Calculated properties

Calculations on rhombohedral Ag6SiF12 (No. 148) with r2SCAN yield a cell volume (hexagonal axes, Z = 3) of 819.7 Å³. Calculations on BeHgGeSiAs4 (I-4) with HSEsol yield a cell volume (16 atoms) of 340.6 Å³. Calculations on ScBe3As3 (R-3) with r²SCAN+rVV10 yield a cell volume (hexagonal axes, 42 atoms) of 689.6 Å³. With PET-MAD-S 1.6 (machine-learned potential), we obtain for Zn2SSe (P63mc) a cell volume of 169.2 Å³, a number of atoms in the cell of 8 and a volume per atom of 21.15 Å³. Calculations on hexagonal Ag3Zn (No. 194) with r2SCAN yield a cell volume of 131.8 Å³ and a number of formula units Z of 2. Calculations on tetragonal GeSn3O8 (No. 115) with MACE-MPA-0 (machine-learned potential) yield a cell volume of 331.9 Å³ and a number of formula units Z of 1. With SevenNet-0 (machine-learned potential), we obtain for V4Co5 (I4/mmm) a cell volume of 206.0 Å³, a number of formula units Z of 2 and a volume per atom of 11.45 Å³. With r2SCAN, we obtain for Be2CuGaS4 (I-42m) a cell volume of 265.2 Å³ and a number of atoms in the cell of 16. With r²SCAN+U, we obtain for monoclinic FeMnLiO3 (No. 8) a cell volume (Z = 2) of 140.3 Å³. With PBEsol, we obtain for monoclinic V2ZnO6 (No. 5) (remark: doubtful: this method may have relaxed the cell to another structure than the given one) a cell volume (Z = 2) of 235.9 Å³. Calculations on wurtzite GaN (P63mc) with RPBE yield a cell volume (Z = 2) of 48.72 Å³. With r2SCAN, we obtain for LaLuO3 (R-3c) a cell volume (hexagonal axes, 30 atoms) of 443.9 Å³.